Simulation summary

When the (110) surface of YAlO3 in Cmcm (ending in AlO over Y2AlO3, from the bulk band edges) is calculated with r²SCAN, the surface EA is 1.16 eV.